PBE run on Li2TaNbO6 (space group R3) finished: cell volume (hexagonal axes) = 345.6 Å³, number of atoms in the cell = 30, volume per atom = 11.52 Å³
PET-MAD-S 1.6 (machine-learned potential) run on WMoN2 (space group P-6m2) finished: unit cell volume = 80.00 Å³, number of formula units Z = 2, volume per atom = 10.00 Å³
MACE-MPA-0 (machine-learned potential) run on HfSnNO (space group R3m) finished: unit cell volume (hexagonal axes, 12 atoms) = 221.5 Å³
AM05 run on TiV2C2 (space group R-3m) finished: cell volume V (hexagonal axes, Z = 3) = 154.9 Å³
HSE06 run on ZnGa2ZrN4 (space group R3m) finished: unit cell volume (hexagonal axes) = 283.9 Å³, number of formula units Z = 3
HSE06 run on ScGaInYN4 (space group Pm) finished: unit-cell volume = 117.7 Å³, number of atoms in the cell = 8
r2SCAN run on Mo3Al5 (space group Cmmm) finished: volume of the unit cell = 239.9 Å³, number of atoms in the cell = 16
r2SCAN+rVV10 run on TlLuTeSe (space group R3m) finished: cell volume (hexagonal axes) = 363.7 Å³, number of atoms in the cell = 12
PBE run on MnBeB (space group P-62m) finished: volume of the conventional unit cell (9 atoms) = 68.58 Å³
r2SCAN+rVV10 run on PbBi2S4 (space group C2/m) finished: conventional cell volume = 736.4 Å³, number of atoms in the cell = 28
SCAN+rVV10 run on Mg2YN (space group R-3m) finished: cell volume (hexagonal axes, Z = 3) = 225.7 Å³
r2SCAN run on TiGeP2O (space group Cc) finished: unit-cell volume (Z = 4) = 410.6 Å³
SevenNet-0 (machine-learned potential) run on TaRuCoPt (space group Pmmm) finished: unit cell volume (Z = 1) = 57.55 Å³
AM05 run on AlPtS2 (space group R-3m) finished: cell volume (hexagonal axes, 12 atoms) = 209.4 Å³, volume per atom = 17.45 Å³
BLYP run on LaPt3B (space group Pm-3m) finished: unit cell volume = 92.15 Å³, number of atoms in the cell = 5
PBEsol run on In2GaAlN4 (space group P3m1) finished: unit cell volume = 210.4 Å³, number of formula units Z = 2
PBEsol run on CaGeH6 (space group R-3) finished: unit-cell volume (hexagonal axes) = 227.5 Å³, number of atoms in the cell = 24
PBEsol run on Sc3FeO (space group Pm-3m) finished: cell volume = 78.34 Å³, number of formula units Z = 1, volume per atom = 15.67 Å³
r2SCAN+rVV10 run on CdSe (space group Fm-3m) finished: volume of the unit cell = 180.9 Å³, number of formula units Z = 4
r2SCAN+rVV10 run on InSe (space group P-3m1) finished: volume of the unit cell (4 atoms) = 117.9 Å³
r2SCAN run on HfOsGa2 (space group Cmcm) finished: unit cell volume = 262.6 Å³, number of atoms in the cell = 16
r2SCAN+rVV10 run on Tl3Np3GeS8 (space group R-3m) finished: unit cell volume (hexagonal axes) = 1235 Å³, number of formula units Z = 3
r2SCAN run on BaUON2 (space group P4/mmm) finished: unit cell volume = 80.85 Å³, number of atoms in the cell = 5
PBEsol run on Ru2PtAl4 (space group R-3m) finished: unit-cell volume (hexagonal axes, 21 atoms) = 309.1 Å³
PET-OMat-S (machine-learned potential) run on ordered Cd0.75Hg0.25Se (space group Pmm2) finished: volume of the conventional unit cell = 241.1 Å³, number of atoms in the cell = 8
HSE06 run on BiGaTeO6 (space group P-31c) finished: unit cell volume = 230.8 Å³, number of atoms in the cell = 18, volume per atom = 12.82 Å³
r2SCAN run on K3PtHS2O6Cl2 (space group Cmc21) finished: unit cell volume = 1110 Å³, number of formula units Z = 4
PBE+D3(BJ) run on ZrNBr (space group Pmmn) finished: volume of the conventional unit cell = 128.3 Å³, number of atoms in the cell = 6
PBEsol run on Ti3W5 (space group Cmmm) finished: conventional cell volume = 248.0 Å³, number of formula units Z = 2
r2SCAN+rVV10 run on In2TeSe (space group P-6m2) finished: unit cell volume (8 atoms) = 259.7 Å³, volume per atom = 32.46 Å³
PBE run on FeNi (space group Pm-3m) finished: cell volume V = 23.23 Å³, number of atoms in the cell = 2, volume per atom = 11.61 Å³
PBEsol+U run on Rb2MnCl4Br2 (space group I4/mmm) finished: cell volume (Z = 2) = 499.4 Å³